First-principles data

According to r2SCAN+rVV10, RbGdSe4 in P4/nbm has a Néel transition temperature of 2.1 K, a T_MF of 8.4 K, a Weiss temperature θ_W of -16 K, a spin wave (SW) bandwidth W_SW of 0.57 meV and a maximum spin-wave velocity of 0.23 km s⁻¹. At the r2SCAN with HSE06 band edges level, the point defect V_{Si} in RuSi4P4 in P1, No. 1 (1a (0.84, 0.97, 0.69), allowed μ_i giving the lowest defect ΔH_f) (remark: further charges may be stable) shows a formation energy E_f of the defect with charge 0 for a Fermi level at the top of the valence band of 3.10 eV, a formation energy E_f of the defect with charge -1 for a Fermi level at the top of the valence band of 4.26 eV, a formation energy E_f of the defect with charge -2 for a Fermi level at the top of the valence band of 5.92 eV, a formation energy E_f of the defect with charge -3 for a Fermi level at the top of the valence band of 7.98 eV and a formation energy E_f of the defect with charge -4 for a Fermi level at the top of the valence band of 10.77 eV. At the r2SCAN+SOC level, TiPd5Al4 in P4/mmm, No. 123 shows a titanium orbital moment m_orb for S ∥ a of -0.003 Bohr magnetons. According to PET-OMat-S (machine-learned potential), TiMnCoSn in F-43m, No. 216 (biaxial ε_∥ = +1.5%, (001) plane) has a lowest zone-center optical phonon frequency (negative if imaginary) of 204.4 cm^-1. According to HSE06+SOC, ReTeS in F-43m, No. 216 has a 300 K conductivity-to-relaxation-time ratio (undoped) of 0.00057 ×10¹⁸ per Ω m s, a 600 K conductivity-to-relaxation-time ratio (undoped) of 0.10 ×10¹⁸ per Ω m s and a 900 K conductivity-to-relaxation-time ratio (undoped) of 0.82 ×10¹⁸ per Ω m s. At the DFT (r2SCAN) level, Li3Ce3PuS8 in R-3m shows a net magnetization of 0.23 T and a spin polarization ratio at the Fermi level of 100 %. At the r2SCAN with hybrid band edges level, GaN with a Ta0.9La0.1O1.46N0.63 overlayer (remark: a learned potential made the glass) shows a ΔE_v (barrier for holes from the semiconductor into the insulator) of 0.161 eV. According to r2SCAN+rVV10, Pt2SnBi3 in Pm, No. 6 has a calculated band gap including spin-orbit coupling of 0.00 eV. At the DFT (r2SCAN) level, YSc6Zr in P-6m2, No. 187 shows an average Bader volume per Y atom of 30.1 Å^3, an average Bader volume per Sc atom of 19.9 Å^3 and an average Bader volume per Zr atom of 52.8 Å^3. According to DFT (r2SCAN), IrPdZn6 in Pmm2, No. 25 has a n(Ir 5d) per atom summed over filled states of 8.6, an occupied Ir 5d band centre relative to E_F of -2.72 eV, a n(Pd 4d) per atom summed over filled states of 9.6, an occupied Pd 4d band centre relative to E_F of -3.57 eV, a n(Zn 3d) per atom summed over filled states of 10 and an occupied Zn 3d band centre relative to E_F of -7.69 eV. According to r2SCAN+rVV10, NH4BAsO4F in Cc, No. 9 has an elastic stiffness C11 of 71.7 GPa, an elastic stiffness C12 of 41.1 GPa, an elastic stiffness C13 of 21.7 GPa, an elastic stiffness C22 of 107 GPa, an elastic stiffness C23 of 19.7 GPa and an elastic stiffness C33 of 53.5 GPa. According to r2SCAN+U, NiPtGeO5 in Cc, No. 9 has a mass density of 8.22 g cm⁻³ and an energy above the convex hull of competing phases of 96 meV/atom. According to DFT (LDA), SrPt3Si2 in P6/mmm, No. 191 has a D(E) averaged from about 0.4 eV below to about 0.4 eV above E_F of 0.454 states/eV per atom. According to the study of adsorption in HSE06 (starting from r2SCAN's structures), Ta8W7Au6(001) surface in C2/m, No. 12 has an E_ads(H) from HSE06 of 0.00 eV. According to DFT (r2SCAN), HfVFe4 in F-43m, No. 216 has a Re ε_r at 633 nm wavelength of -3.6 and an ε_2 at 633 nm of 31. According to r2SCAN+U, SrCuV2O7 in Pnma, No. 62 (remark: the magnetic order is undecided) has a magnetic moment per atom of 0.09 μB/atom. According to hybrid DFT (HSE06), LiVF6 in C2/m, No. 12 has a calculated E_g (direct) of 4.89 eV and a calculated band gap including spin-orbit coupling of 4.88 eV. At the DFT-PBEsol level, Ti substituting for Nb in NbNi2 in Fd-3m (1 in 8) (remark: doubtful) shows a total spin moment m_s of the cell of 3.438 Bohr magnetons and a largest local spin magnetic moment μ_spin of 0.252 Bohr magnetons. At the r2SCAN+rVV10 with HSE06 band edges level, hexagonal MoSe2(0001) deposited on tetragonal BaAu2O4(110) shows a valence band discontinuity ΔE_v (positive if higher in the film) of -0.119 eV and a conduction band discontinuity ΔE_c (positive if higher in the film) of -1.72 eV. At the DFT (r2SCAN) level, BaCr2As2(101) surface in I4/mmm, No. 139 (terminated by As over Cr) shows a Cr magnetic moment (topmost sites, within atomic spheres) of 3.22 Bohr magnetons. At the hybrid DFT (HSE06) level, delafossite YCuO2 in R-3m, No. 166 shows a calculated E_g (direct) of 4.02 eV and a calculated band gap including spin-orbit coupling of 3.90 eV. When YCuO2 (phase not stated) is measured, the optical gap is 3.5 eV. At the r2SCAN+rVV10 level, Cr2Te2Se in R-3m, No. 166 shows an n-type DOS effective mass of 3.6 m0, an effective density of states at the conduction band edge at 300 K of 1.7e+20 per cm³, an energy of the next same-spin conduction band above the lowest conduction band of 0.26 eV, a m_h of 0.56 m0, a density-of-states mass m_d* for holes of 1.7 m0 and a N_v at 300 K of 5.8e+19 per cm³. According to DFT (r2SCAN), MgAl2 in I41/amd, No. 141 has a Re ε_r at 633 nm wavelength of -42 and an ε_2 at 633 nm of 30. At the DFT (r2SCAN) level, Sr2NiSi3 in Pmm2, No. 25 shows a D(E_F) of 0.35 per eV per atom. According to DFT (r2SCAN), BaPdIn6 in P4/mmm, No. 123 has an enthalpy of formation of -0.49 eV per atom. At the hybrid DFT (HSE06) level, SrBi6V4O20 in P-1, No. 2 shows an enthalpy of formation of -1.95 eV per atom. At the MACE-MPA-0 (machine-learned potential) level, K3RbSn2As4 in Cm, No. 8 shows a mean atomic volume of 35.4 Å³ per atom. At the r2SCAN+U level, Ag2NiO3 in P-3m1 shows a light transmittance τ_v of a 10 nm layer of 83 %, a width of the energy range where the principal components of Re ε differ in sign of 0.00 eV and an interband ε_2 averaged over 800–2500 nm of 19. At the DFT (r2SCAN) level, PrFeGe3 in I4mm, No. 107 shows a Pr phonon band center of 101 cm^-1, a Fe phonon band center of 238 cm^-1 and a Ge phonon band center of 146 cm^-1. According to DFT (r2SCAN), TaNiSi in Pnma, No. 62 has an energy released upon reaction with solid Ni of 0.38 eV per Ni atom and a mass of Ni taken up in step 1 relative to initial sample mass of 26.9 %. According to r2SCAN+rVV10, hexagonal Pd2Ge(10-10) with a bcc Na(110) overlayer has a separation work of 1.49 J/m^2, a minimum atom–atom distance between film and substrate of 2.86 Å and a contact potential difference Φ(film) − Φ(substrate) of -1.86 eV. According to DFT (r2SCAN), Rh4GaSi3 in R3, No. 146 has a bulk modulus of 192 GPa.